When orthorhombic Pt5Ga3 in Cmmm is calculated with r2SCAN meta-GGA, the magnetic moment per formula unit is 0.00 μB.
When hexagonal DyPdTl in P-62m is calculated with DFT (PBE) (remark: 4f moments left out), the net moment per formula unit is 0.00 μB.
We ran DFT (PBEsol) on orthorhombic Ir3Co5 in Fmm2 (remark: doubtful; another spin order may be lower) and found that its total magnetic moment per formula unit is 8.00 μB.
When monoclinic Zn2Sn2As3P in C2 is calculated with r²SCAN+rVV10, the net magnetisation per formula unit is 0.00 Bohr magnetons.